Calculated properties

formula	space group	system	functional	result
orthorhombic Ir₂TaYSb₂	No. 31	-	DFT-r2SCAN	energy above hull 16 meV/atom; cohesive energy 6.11 eV/atom; density 11.56 g/cm³; formation energy with spin-orbit coupling -0.863 eV/atom
orthorhombic CuY₂As	No. 38	-	DFT-r2SCAN	elastic constant (C11) 148 GPa; elastic constant (C12) 59.3 GPa; elastic constant (C13) 52.2 GPa; elastic constant (C22) 139 GPa; elastic constant (C23) 50.9 GPa; elastic constant (C33) 147 GPa
ZrAuIn	F-43m	interstitial H	r²SCAN with HSE06 band edges	transition level above valence band (+1/0) 0.67 eV; transition level below conduction band (+1/0) 0.01 eV
HfTiCuAu	P4mm	-	DFT-r2SCAN	absorption of a small sphere in water (400 to 700 nm) 12 μm²/μm³; absorption of a small sphere in water (700 to 1350 nm) 4.1 μm²/μm³